DFT results

crystal	space group	method	reflectance (450 nm) [%]	reflectance (550 nm) [%]	reflectance (633 nm) [%]	reflectance (650 nm) [%]
BaPd2Zn	R-3m	r2SCAN	40	44	47	47
Au$_2$CaSrP$_2$	P$\bar{3}$m1	r2SCAN	43	45	43	43
Sc$_2$Th	R$\bar{3}$m	r2SCAN	69	69	64	63
Pd$_8$Si	I4/mmm	r2SCAN	61	66	68	68
In$_2$Ag$_3$Ba	Cmcm	r2SCAN	57	56	59	61
hexagonal NiCoP	P$\bar{6}$2m	r2SCAN	51	52	51	51
tetragonal TmCu2Ge2	I4/mmm, #139	r2SCAN	48	48	51	53
SrNiPdGa	R3m	r2SCAN	51	53	56	56
Ta2W2Ru	I4/mmm	r2SCAN	59	57	57	56
Ga$_3$PtCa$_3$Si$_2$	P$\bar{6}$2m	r2SCAN	55	56	53	53
PdCs$_2$At$_6$	Fm$\bar{3}$m	r²SCAN+rVV10	19	5	22	29
Cu$_3$Pd$_4$Zr$_2$	C2/m	r2SCAN	52	51	50	51